First-principles data

Formula & Space group & Theory & Bulk-to-shear modulus ratio & Longitudinal sound velocity [km s⁻¹] & Transverse elastic wave velocity vt [km s⁻¹] & Average elastic wave velocity vm [km s⁻¹] & θ_Debye [K] & Minimum lattice thermal conductivity κ_min [W/m-K] \\
\hline
C12H15ClO3 & P-1 & r2SCAN+rVV10 & 1.96 & 3.98 & 2.19 & 2.45 & 353 & 1.1 \\